rev-vdW-DF2 run on HfTeS in No. 156 finished: unit-cell volume (Z = 1) = 78.15 Å³